Calculated properties

cubic Cd$_3$ZnSe$_4$(100) surface (space group P-43m, no. 215) by r2SCAN meta-GGA -> E$_{surf}$ 0.50 J m⁻²
rhombohedral Y$_8$InSb$_3$Te$_4$ (space group R-3m, no. 166) by r2SCAN+rVV10 -> calculated E$_g$ (with SOC) 0.00 eV
amorphous Ga$_{0.39}$In$_{0.39}$Zn$_{0.22}$O$_{1.39}$ by r2SCAN+rVV10 (remark: a learned potential made the glass; this method failed its lab check; its conductivities tend to be low) -> κ$_{AF}$ at 300 K 0.779 W/(m K), D$_{th}$ at 300 K 0.306 mm²/s
monoclinic CuNi$_2$(SeO$_3$)$_2$Cl$_2$ (space group C2/m, no. 12) by r2SCAN+U+rVV10 shifted to the HSE06 gap -> principal index of refraction at λ = 589 nm with vibration direction 50° from c 1.95, refractive index along the b axis at 589 nm 1.97, refractive index n at 24° from [100] (λ = 589 nm) 2.10
Ru3RhCo6 (space group P3m1), +4.5% uniaxial strain along [1-100], other dimensions held by r2SCAN meta-GGA -> calculated band gap 0.00 eV
orthorhombic Sc$_4$In$_3$Sn (space group Pmma, no. 51) by r2SCAN meta-GGA -> average Sc Bader charge 1.21 e, average In Bader charge -1.16 e, average Sn Bader charge -1.35 e
orthorhombic Zn$_2$AlNS$_2$ (space group Cmc2$_1$, no. 36) by HSE06 hybrid DFT -> E$_{form}$ -0.96 eV atom⁻¹
monoclinic Ba(IO$_3$)$_2$·H$_2$O (space group C2/c, no. 15) by revTPSS -> calculated band gap 3.84 eV
KBiMgF6 (space group P-31c) by r2SCAN meta-GGA -> energy above the hull (EAH) 101 meV atom⁻¹, E$_{coh}$ 4.18 eV atom⁻¹, ρ$_{calc}$ 4.14 g/cm^3, E$_{form}$ (SOC) -2.987 eV atom⁻¹
Na6Fe2(CO3)4(SO4) (space group Fddd) by r2SCAN+U -> 44 component of the elastic stiffness tensor in Voigt notation 32.2 GPa, 55 component of the elastic stiffness tensor in Voigt notation 30.2 GPa, 66 component of the elastic stiffness tensor in Voigt notation 29.9 GPa
rhombohedral Ni$_3$AuP$_8$ (space group R-3, no. 148) by r2SCAN meta-GGA -> ħω_p 3.01 eV, √⟨v_F²⟩ 4.12 ×10⁵ m/s, resistivity–mean free path product (ρλ) 22.8 ×10⁻¹⁶ Ω m², ħω_p,min 2.97 eV, maximum plasma frequency 3.03 eV, ρλ product along the best axis 22.6 ×10⁻¹⁶ Ω m²
monoclinic Pb$_3$Po$_2$I$_2$ (space group C2/m, no. 12) by HSE06 hybrid DFT -> calculated band gap 1.18 eV
Ca2GeB2O7 (space group P-421m), (201) surface, ending in O over O, O and B by r2SCAN meta-GGA -> E$_{surf}$ 0.83 J m⁻²
rhombohedral VPt$_2$S$_6$ (space group R-3, no. 148), AFM, alternating (0001) planes by r2SCAN meta-GGA (remark: doubtful: it includes the strain energy of another functional's geometry) -> relative energy vs. FM start 12.80 meV per V atom
cubic Mn$_2$CoAl (space group F-43m, no. 216), (110) in-plane biaxial strain of +1.5% by PBEsol+DMFT -> long-time d-shell moment in the paramagnet (maximum over sites) 3.248 Bohr magnetons, max. instantaneous d moment 3.482 Bohr magnetons
hexagonal YRu (space group P6$_3$/mmc, no. 194) by r2SCAN meta-GGA -> bare intraband plasma frequency ħω_p 5.35 eV, lowest bare plasma energy over all polarisations 2.63 eV, lowest-energy plasmon 11.25 eV, solar-weighted absorptance of an optically thick sample 46 %, fraction of daylight transmitted by a 10-nm-thick film 24 %, energy width ΔE of the hyperbolic window 0.00 eV